Computed values

With r2SCAN+rVV10, we obtain for Y3SbSe2 in P-3m1 an energy above hull of 11 meV/atom, a cohesive energy of 5.37 eV/atom, a states at Fermi level of 0.39 per eV per atom, an unenhanced Sommerfeld coefficient of 5.46 mJ/(mol K²), a density of 5.92 g/cm³ and a formation energy with spin-orbit coupling of -1.826 eV/atom.
With r2SCAN, we obtain for Zr4As3P in R-3m an energy above hull of 75 meV/atom, a cohesive energy of 5.69 eV/atom, a states at Fermi level of 0.45 per eV per atom, an unenhanced Sommerfeld coefficient of 8.48 mJ/(mol K²) and a density of 6.48 g/cm³.
With r2SCAN, we obtain for La2PdPtSi4 in Amm2 an energy above hull of 11 meV/atom, a cohesive energy of 5.54 eV/atom, a states at Fermi level of 0.35 per eV per atom, an unenhanced Sommerfeld coefficient of 6.72 mJ/(mol K²), a density of 7.29 g/cm³ and a formation energy with spin-orbit coupling of -0.995 eV/atom.
Calculations on Ba4Ag2N in I4/mmm with r2SCAN yield an energy above hull of 87 meV/atom, a cohesive energy of 2.99 eV/atom, a states at Fermi level of 0.52 per eV per atom, an unenhanced Sommerfeld coefficient of 8.54 mJ/(mol K²) and a density of 5.05 g/cm³.